DFT results

| crystal | space group | functional | result |
|---|---|---|---|
| CdSn3I6Br2 | C2/m | r2SCAN+rVV10 | I 5p-band center vs. VBM (occupied states) -2.21 eV; electron occupation of the 4p subshell per bromine atom 5.4; Br 4p-band center vs. VBM (occupied states) -2.75 eV |
| As2Se2S | C2/m | r2SCAN+rVV10 | S 3p-band center vs. VBM (occupied states) -3.19 eV |
| CsGaCl4 | Pnma | r2SCAN+rVV10 | Cl 3p-band center vs. VBM (occupied states) -1.02 eV |
| NaAg2BiI6 | R3 | r2SCAN+rVV10 | I 5p-band center vs. VBM (occupied states) -2.14 eV |
| LiAgThTe3 | Cmcm | r2SCAN+rVV10 | Te 5s-band center vs. VBM (occupied states) -10.66 eV; electron occupation of the 5p subshell per tellurium atom 4.6; Te 5p-band center vs. VBM (occupied states) -2.13 eV |
| K2TlCuBr5 | Cmc21 | r2SCAN+U+rVV10 | Cu 3d-band center vs. VBM (occupied states) -1.68 eV; electron occupation of the 4p subshell per bromine atom 5.5; Br 4p-band center vs. VBM (occupied states) -2.35 eV |
| Tl3Fe2Se4 | C2/m | r2SCAN+rVV10 | Se 4p-band center vs. VBM (occupied states) -2.74 eV |
| Tl3La2PuTe6 | C2/m | r2SCAN+rVV10 | Te 5p-band center vs. VBM (occupied states) -2.01 eV |